r2SCAN+rVV10 predicts that SrCaBe3O5 (P3) has a unit cell volume of 118.3 Å³ and a number of atoms in the cell of 10.
HSE06 gives O1 Se1 Zr1 (P4/nmm, No. 129) a unit cell volume (Z = 2) of 88.62 Å³.
r2SCAN predicts that Ir1 Si5 Sr2 (Amm2, No. 38) has a unit cell volume of 318.7 Å³ and a number of atoms in the cell of 16.
PBEsol gives B1 LiH a unit cell volume of 63.09 Å³ and a number of formula units Z of 4.